First-principles data

At the DFT-r2SCAN level, CrNi6Rh2 (space group C2/m) shows a partial DOS of Cr 3d states at EF per eV and Cr atom of 1.17, a partial DOS of Ni 3d states at EF per eV and Ni atom of 1.20 and a partial DOS of Rh 4d states at EF per eV and Rh atom of 0.76.
According to DFT-r2SCAN, La2Ir4Sn3Sb (space group P-4m2) has a partial DOS of Sb 5p states at EF per eV and Sb atom of 0.15.
According to DFT-r2SCAN, orthorhombic Al2 Y1 Zr1 (space group Pmmm) has a partial DOS of Y 4d states at EF per eV and Y atom of 0.72, a partial DOS of Zr 4d states at EF per eV and Zr atom of 1.00 and a partial DOS of Al 3p states at EF per eV and Al atom of 0.24.
According to DFT-r2SCAN, La4SnCBi (space group Cmcm) has a partial DOS of La 5d states at EF per eV and La atom of 0.70, a partial DOS of La 4f states at EF per eV and La atom of 0.080, a partial DOS of Sn 5s states at EF per eV and Sn atom of 0.007, a partial DOS of Sn 5p states at EF per eV and Sn atom of 0.14, a partial DOS of C 2p states at EF per eV and C atom of 0.082 and a partial DOS of Bi 6s states at EF per eV and Bi atom of 0.006.